DFT results

Within PET-MAD-S 1.6 (machine-learned potential), Ti₃CN₂ [P-3m1] (remark: without LO-TO splitting) is found to have a maximum zone-center phonon frequency (no LO-TO splitting) of 609 cm-1.
CsSbO₃H₂ [P2₁/m] was studied in HSE06 (remark: without LO-TO splitting), where its maximum zone-center phonon frequency (no LO-TO splitting) equals 3134 cm-1.
Within LDA, half-Heusler NiTiSi (remark: without LO-TO splitting) is found to have a maximum zone-center phonon frequency (no LO-TO splitting) of 352 cm-1.
Within GFN1-xTB (tight binding), AlGa₂InAs₄ [P-4m2] (-3.6% axial strain in the [100] direction) (remark: without LO-TO splitting) is found to have a maximum zone-center phonon frequency (no LO-TO splitting) of 343 cm-1.